DFT results

| formula | space group | system | theory | remark | result |
|---|---|---|---|---|---|
| ordered Ga0.25Al0.75N | Pmn2_1 | O-on-N substitution (O_N), site 4b at 0.24 0.66 0.38, in the growth that favours it most | r2SCAN with HSE06 band edges | - | ΔE_f(q = +1) with the Fermi energy at the VBM -2.08 eV; ΔE_f(q = -1) with the Fermi energy at the VBM 6.71 eV |
| sodalite-type Mg4P6N12S | - | S-on-N antisite defect (S_N), in the growth that favours it most | r2SCAN with HSE06 band edges | - | ΔE_f(q = +1) with the Fermi energy at the VBM -0.64 eV; ΔE_f(q = 0) with the Fermi energy at the VBM 4.24 eV; ΔE_f(q = -1) with the Fermi energy at the VBM 8.13 eV |
| ordered Ba0.25Sr0.75F2 | Pm-3m | O-on-F substitution (O_F), in the growth that favours it most | r2SCAN with HSE06 band edges | - | ΔE_f(q = +2) with the Fermi energy at the VBM -1.12 eV; ΔE_f(q = 0) with the Fermi energy at the VBM 1.29 eV; ΔE_f(q = -1) with the Fermi energy at the VBM 5.68 eV |
| BeSnAsP | I212121 | Li on Be's site, in the growth that favours it most | r2SCAN with HSE06 band edges | - | ΔE_f(q = 0) with the Fermi energy at the VBM 1.39 eV; ΔE_f(q = -1) with the Fermi energy at the VBM 1.42 eV |
| UO3 | Pm-3m | O vacancy (V_O), in equilibrium with the phases into which the crystal would decompose | r2SCAN with HSE06 band edges | further charges may be stable; The perfect crystal gains by a distortion that a defect or a carrier set off in another calculation, so it is probably unstable at 0 K, and these numbers are for the undistorted form | ΔE_f(q = +2) with the Fermi energy at the VBM -1.91 eV; ΔE_f(q = +1) with the Fermi energy at the VBM -0.02 eV; ΔE_f(q = 0) with the Fermi energy at the VBM 2.58 eV |
| Zn2Ti3O8 | P4332 | Al on Ti's site, in the growth that favours it most | r2SCAN with HSE06 band edges | further charges may be stable | ΔE_f(q = +1) with the Fermi energy at the VBM 1.26 eV; ΔE_f(q = 0) with the Fermi energy at the VBM 1.91 eV; ΔE_f(q = -1) with the Fermi energy at the VBM 3.01 eV |
| cristobalite-type BAsO4 | - | Si-on-As substitution (Si_As), in the growth that favours it most | r2SCAN with HSE06 band edges | further charges may be stable | ΔE_f(q = 0) with the Fermi energy at the VBM 1.81 eV; ΔE_f(q = -1) with the Fermi energy at the VBM 4.20 eV |
| AlAgSiSe4 | I-4 | Al-on-Si antisite defect (Al_Si), in the growth that favours it most | r2SCAN+rVV10 with HSE06 band edges | further charges may be stable | ΔE_f(q = -1) with the Fermi energy at the VBM 1.19 eV |
| CdMg5S6 | C2/m | Cd-on-S antisite defect (Cd_S), site 4i at 0.24 0 0.76, in the growth that favours it most | r2SCAN with HSE06 band edges | further charges may be stable | ΔE_f(q = +2) with the Fermi energy at the VBM -0.47 eV |
| NaCdAs | Pnma | interstitial Cd, in the growth that favours it most | r2SCAN with HSE06 band edges | further charges may be stable | ΔE_f(q = +2) with the Fermi energy at the VBM 0.99 eV; ΔE_f(q = +1) with the Fermi energy at the VBM 1.22 eV; ΔE_f(q = 0) with the Fermi energy at the VBM 1.45 eV |
| rhombohedral germanium(II) telluride | - | erbium atom occupying a germanium lattice site, in the growth regime where the defect forms most readily | r2SCAN+rVV10 with HSE06 band edges | further charges may be stable | ΔE_f(q = +1) with the Fermi energy at the VBM 0.72 eV; ΔE_f(q = 0) with the Fermi energy at the VBM 1.44 eV |
| CuTb3SiSe7 | P6_3 | F-on-Se substitution (F_Se), site 6c at 0.1 0.58 0.74, in the growth that favours it most | r2SCAN with HSE06 band edges | - | ΔE_f(q = +1) with the Fermi energy at the VBM 0.23 eV; ΔE_f(q = -1) with the Fermi energy at the VBM 3.72 eV; ΔE_f(q = -2) with the Fermi energy at the VBM 6.43 eV; ΔE_f(q = -3) with the Fermi energy at the VBM 8.68 eV |
| Mo4La3O16F | P-1 | F vacancy (V_F), in the growth that favours it most | r2SCAN with HSE06 band edges | - | ΔE_f(q = +1) with the Fermi energy at the VBM -2.56 eV; ΔE_f(q = 0) with the Fermi energy at the VBM 1.64 eV |
| ZnSe2O5 | Pbcn | S-on-O substitution (S_O), site 4c at 0 0.43 0.25, in equilibrium with the phases into which the crystal would decompose | r2SCAN with HSE06 band edges | further charges may be stable | ΔE_f(q = +2) with the Fermi energy at the VBM 2.65 eV; ΔE_f(q = 0) with the Fermi energy at the VBM 3.87 eV |
| Cu2ZnGeSe2S2 | Pmn21 | S on Se's site, in the growth that favours it most | r2SCAN with HSE06 band edges | - | ΔE_f(q = 0) with the Fermi energy at the VBM 0.01 eV |
| MgCu2SiTeSe3 | Cm | F-on-Se substitution (F_Se), site 2a at 0.89 0 0.74, in the growth that favours it most | r2SCAN with HSE06 band edges | - | ΔE_f(q = +1) with the Fermi energy at the VBM 1.23 eV; ΔE_f(q = -1) with the Fermi energy at the VBM 3.39 eV |
| ordered BeTe0.75Se0.25 | P-4m2 | Te-on-Se antisite defect (Te_Se), in the growth that favours it most | r2SCAN with HSE06 band edges | Its formation energy is below zero at every Fermi level, so either the crystal takes up this defect in bulk, or a competing phase that would limit it isn't listed | ΔE_f(q = 0) with the Fermi energy at the VBM -0.16 eV |
| Ca3InP3 | Pnma | interstitial P, in the growth that favours it most | r2SCAN with HSE06 band edges | further charges may be stable | ΔE_f(q = -3) with the Fermi energy at the VBM 7.11 eV |
| ordered Cd0.75Zn0.25Se | P-43m | Dy-on-Cd substitution (Dy_Cd), in the growth that favours it most | r2SCAN+rVV10 with HSE06 band edges | - | ΔE_f(q = +1) with the Fermi energy at the VBM -0.30 eV; ΔE_f(q = 0) with the Fermi energy at the VBM 1.38 eV |
| BaSi2O2N2 | Pbcn | Si vacancy (V_Si), in the growth that favours it most | r2SCAN with HSE06 band edges | - | ΔE_f(q = -3) with the Fermi energy at the VBM 16.61 eV; ΔE_f(q = -4) with the Fermi energy at the VBM 19.44 eV |
| Ga2Al2As2O9 | Pbam | O vacancy, site 2c at 0 0.5 0, in the growth that favours it most | r2SCAN with HSE06 band edges | - | ΔE_f(q = 0) with the Fermi energy at the VBM 1.75 eV; ΔE_f(q = -1) with the Fermi energy at the VBM 6.06 eV; ΔE_f(q = -2) with the Fermi energy at the VBM 10.55 eV |
| beta-Sr2SiO4 | P2_1/c | O self-interstitial (O_i), in the growth that favours it most | r2SCAN with HSE06 band edges | further charges may be stable | ΔE_f(q = +1) with the Fermi energy at the VBM 1.63 eV; ΔE_f(q = 0) with the Fermi energy at the VBM 2.56 eV; ΔE_f(q = -1) with the Fermi energy at the VBM 5.38 eV; ΔE_f(q = -2) with the Fermi energy at the VBM 8.32 eV |
| ZnAgAsO4 | I-4 | Li-on-Zn substitution (Li_Zn), in equilibrium with the phases into which the crystal would decompose | r2SCAN with HSE06 band edges | further charges may be stable | ΔE_f(q = 0) with the Fermi energy at the VBM 0.97 eV; ΔE_f(q = -1) with the Fermi energy at the VBM 2.30 eV |
| ZnSnSbAs | Cc | O on Sb's site, in the growth that favours it most | r2SCAN+rVV10 with HSE06 band edges | - | ΔE_f(q = +1) with the Fermi energy at the VBM 2.08 eV; ΔE_f(q = 0) with the Fermi energy at the VBM 2.32 eV; ΔE_f(q = -1) with the Fermi energy at the VBM 2.35 eV; ΔE_f(q = -2) with the Fermi energy at the VBM 3.14 eV; ΔE_f(q = -3) with the Fermi energy at the VBM 3.97 eV |
| C40 CrSi2 | - | Si vacancy (V_Si), in the growth that favours it most | r2SCAN with HSE06 band edges | further charges may be stable | ΔE_f(q = -4) with the Fermi energy at the VBM 2.92 eV |
| BeZn3Te4 | I-42m | Al-on-Be substitution (Al_Be), in the growth that favours it most | r2SCAN+rVV10 with HSE06 band edges | - | ΔE_f(q = +1) with the Fermi energy at the VBM -0.84 eV; ΔE_f(q = -1) with the Fermi energy at the VBM 3.62 eV |
| Ba3NF3 | P2_1/m | F self-interstitial (F_i), in equilibrium with the phases into which the crystal would decompose | r2SCAN with HSE06 band edges | further charges may be stable | ΔE_f(q = 0) with the Fermi energy at the VBM 1.47 eV; ΔE_f(q = -1) with the Fermi energy at the VBM 2.16 eV |
| BiTlS2 | R-3m | Pb-on-Bi substitution (Pb_Bi), in the growth that favours it most | r2SCAN+rVV10 with HSE06 band edges | - | ΔE_f(q = 0) with the Fermi energy at the VBM 0.28 eV; ΔE_f(q = -1) with the Fermi energy at the VBM 0.28 eV |
| In4Se3 | Pnnm | O-on-Se substitution (O_Se), site 4g at 0.35 0.1 0, in the growth that favours it most | r2SCAN+rVV10 with HSE06 band edges | - | ΔE_f(q = 0) with the Fermi energy at the VBM 0.89 eV; ΔE_f(q = -2) with the Fermi energy at the VBM 2.77 eV |
| La2NBr2F | Ibam | F vacancy (V_F), in the growth that favours it most | r2SCAN with HSE06 band edges | - | ΔE_f(q = +1) with the Fermi energy at the VBM -2.26 eV; ΔE_f(q = 0) with the Fermi energy at the VBM 0.05 eV; ΔE_f(q = -1) with the Fermi energy at the VBM 3.36 eV |
| K2NiF4-type Ca2GeO4 | - | O vacancy (V_O), site 4e at 0 0 0.16, in the growth that favours it most | r2SCAN with HSE06 band edges | further charges may be stable | ΔE_f(q = +2) with the Fermi energy at the VBM -4.01 eV; ΔE_f(q = +1) with the Fermi energy at the VBM -0.72 eV; ΔE_f(q = 0) with the Fermi energy at the VBM 2.10 eV |
| MgBeSn2P4 | I-4 | Sb on Sn's site, site 2b at 0 0 0.5, in the growth that favours it most | r2SCAN with HSE06 band edges | - | ΔE_f(q = +1) with the Fermi energy at the VBM 0.12 eV; ΔE_f(q = 0) with the Fermi energy at the VBM 1.62 eV; ΔE_f(q = -1) with the Fermi energy at the VBM 3.74 eV; ΔE_f(q = -2) with the Fermi energy at the VBM 5.54 eV; ΔE_f(q = -3) with the Fermi energy at the VBM 7.63 eV |